HSE06 predicts that the N_{O}–Fᵢ pair in m-zirconia (remark: N_O–F_i(+4) can rearrange into a lower defect; the host may rearrange around N_O–F_i(+4); N_O–F_i(+3) can rearrange into a lower defect; the host may rearrange around N_O–F_i(+3); N_O–F_i can rearrange into a lower defect) has a (+4/+3) thermodynamic transition level above the valence band edge of 0.92 eV and a (+4/+3) thermodynamic transition level below the conduction band edge of 4.29 eV.
r²SCAN gives an Oᵢ center in melt-quenched amorphous SiO₂ (avg. over sites) (remark: the same calculation in HSE06 failed its lab check; a learned potential made the glass) a (+1/0) thermodynamic transition level above the valence band edge of 0.18 eV, a (0/-1) thermodynamic transition level above the valence band edge of 3.12 eV, a (-1/-2) thermodynamic transition level above the valence band edge of 3.68 eV and a (0/-2) thermodynamic transition level above the valence band edge of 3.40 eV.
PET-OMAD-S (machine-learned potential) gives rhombohedral ordered Ga₀.₆Al₀.₄P₀.₂Sb₀.₈ (R3m, rhombohedral) (remark: without LO-TO splitting) an ω_max(Γ) of 339 cm^-1.
r2SCAN+U predicts that tetragonal PaWO₄ (I4̄m2, tetragonal) has a net magnetization of 0.00 Bohr magnetons per atom.
r²SCAN predicts that a C_{O} center in melt-quenched amorphous Zr₂Al₂O₇ (avg. over sites) (remark: the same calculation in HSE06 failed its lab check; a learned potential made the glass) has a (+2/+1) thermodynamic transition level above the valence band edge of 2.00 eV, a (+1/0) thermodynamic transition level above the valence band edge of 2.31 eV, a (0/-1) thermodynamic transition level above the valence band edge of 2.62 eV, a (-1/-2) thermodynamic transition level above the valence band edge of 2.70 eV, a (+2/0) thermodynamic transition level above the valence band edge of 2.16 eV and a (+1/-1) thermodynamic transition level above the valence band edge of 2.47 eV.
r2SCAN+rVV10 gives Fm-3m HoN(100) on I-42m Cu2WS4(001) an ideal work of separation (W_sep) of 0.51 J/m^2, a smallest cross-interface atomic separation of 3.07 Å and an interfacial dipole shift of -0.74 eV.
r²SCAN gives Cd₃Al₂Ge₃O₁₂ garnet a clamped-ion dielectric permittivity ε(∞) of 3.67, a lowest Γ-point optical vibrational wavenumber of 81 cm^-1, a highest phonon frequency at Γ with the non-analytical term correction of 850 cm^-1 and a mean polar phonon frequency of 171 cm^-1.
HISS gives the (100) tetragonal ordered GaAs₀.₆Sb₀.₄ surface (I4̄m2, tetragonal) (8.3 Å thick) a surface electron affinity χ of 3.80 eV.
r²SCAN gives Si on B's site in BN (F-43m) a metastable (+1/0) thermodynamic transition level above the valence band edge of 5.07 eV and a metastable (0/-1) thermodynamic transition level above the valence band edge of 5.12 eV.
r²SCAN gives tetragonal WNi₆Cu (P4/mmm, tetragonal) a bulk modulus of 235 GPa.
r2SCAN+rVV10 gives a tantalum(110)/Al-terminated 312 MAX-type titanium aluminum carbide 312 (0001) stack a separation work of 4.11 J/m^2, a work of adhesion W_ad (at most 2γ_metal) of 4.11 J/m^2, a Young contact angle θ_Y of 64 degrees and an equilibrium interface separation d_eq of 2.28 Å.
r2SCAN with HSE06 band edges predicts that Ti2AlN on GaP(001) (remark: this method failed a lab check: a barrier's change between two contacts on one III–V crystal; this method failed a lab check: a barrier's change between two nitrides or other such compounds on Si or Ge) has a Schottky barrier Φ_n of 0.956 eV and a Schottky barrier Φ_p of 1.28 eV.
r2SCAN+rVV10 gives a Zn_{Co} center in rhombohedral CoOsF₆ (R3̄, rhombohedral) (site fraction 1/4) a computed largest gap near E_F of 0.561 eV and a computed HOMO-LUMO energy gap ΔE_HL of 0.375 eV.
r²SCAN predicts that La3CoIn (R-3c) has a formation enthalpy of -0.30 eV atom⁻¹.
r²SCAN predicts that Ca2MgPt2 (C2/c) has a partial DOS of Ca 3d states at E_F per eV and Ca atom of 0.26 and a partial DOS of Pt 5d states at E_F per eV and Pt atom of 0.13.
r2SCAN shifted to the HSE06 gap gives monoclinic LaAcFeN₃ (P2₁/m, monoclinic) a RI (long-wavelength limit) of 2.81, a clamped-ion dielectric permittivity ε(∞) of 7.90, a 589 nm refractive index of 3.31, an optical anisotropy Δn in the long-wavelength limit of 0.350, a birefringence value (Δn) at λ = 589 nm of 0.573 and a threshold energy for direct absorption of 1 per micrometer of 1.85 eV.
r²SCAN predicts that a random alloy of LuAg₃Au (I4/m, tetragonal) has an average Lu–Ag nearest-neighbor distance of 3.00 Å, an average Lu–Au nearest-neighbor distance of 2.93 Å, an average Ag–Ag nearest-neighbor distance of 2.96 Å, an average Ag–Au nearest-neighbor distance of 2.98 Å and an average Au–Au nearest-neighbor distance of 3.02 Å.
r²SCAN gives melt-quenched amorphous Si₃₄.₁Al₆.₅O₂₂.₆N₃₆.₉ (remark: a learned potential made the glass) a static dielectric constant ε_0 of 7.280.
r²SCAN gives rhombohedral Sc₄NiPd₂Zn (R3̄m, rhombohedral) a mean Bader effective charge Q_B of Sc of 1.54 e, a mean Bader effective charge Q_B of Ni of -1.47 e, a mean Bader effective charge Q_B of Pd of -1.84 e and a mean Bader effective charge Q_B of Zn of -1.01 e.
r²SCAN gives a V_{Co}[0] center in trigonal CoNiCu₂ (P3m1, trigonal) (36-atom simulation cell) a density of electronic states g(E) within roughly 0.4 eV on either side of the Fermi level of 0.697 states/eV per atom, a spin polarisation of the electronic states near the Fermi level of -59.33 %, a total magnetic moment per cell of 21.21 μB and a maximum atom-resolved spin moment of 2.029 μB.
r²SCAN gives rhombohedral LaHfAs₂ (R3̄m, rhombohedral) an unscreened Drude plasma energy of 4.46 eV, a minimum unscreened plasma energy over polarizations of 4.35 eV, an energy of the lowest plasmon mode of 11.84 eV, a fraction of incident sunlight absorbed by an opaque specimen of 57 %, a visible light transmittance of a 10 nm film of 38 % and a width of the hyperbolic region of 0.00 eV.
r2SCAN+rVV10 gives a holmium monosulfide (100) [Fm3̄m]/magnesium aluminate (110) [Fd3̄m] stack a smallest cross-interface atomic separation of 2.16 Å and an interfacial dipole shift of -0.96 eV.
HSEsol gives the (112̄0) hexagonal CoNi₃ surface (P6̄m2, hexagonal) (3.7 Å thick) (remark: doubtful: the cells may be in different spin or electronic states, so their differences needn't come from the stated change) a density of electronic states g(E) within roughly 0.2 eV on either side of the Fermi level of 0.204 states/eV per atom, a spin polarisation of the electronic states near the Fermi level of 20.05 % and a maximum atom-resolved spin moment of 2.258 μB.
r²SCAN gives orthorhombic LuNiH₄ (Cmcm, orthorhombic) a Lu 5d orbital occupancy per atom of 2.2, a centroid of the occupied Lu 5d PDOS (E_F = 0) of -4.93 eV, a Lu 4f orbital occupancy per atom of 14, a centroid of the occupied Lu 4f PDOS (E_F = 0) of -5.74 eV, a Ni 3d orbital occupancy per atom of 8.9 and a centroid of the occupied Ni 3d PDOS (E_F = 0) of -2.74 eV.